compound & space group & method & incompressibility [GPa] & experiment \\
\hline
AlB2 & P6/mmm, #191 & r²SCAN & 194 & bulk modulus 170 GPa \\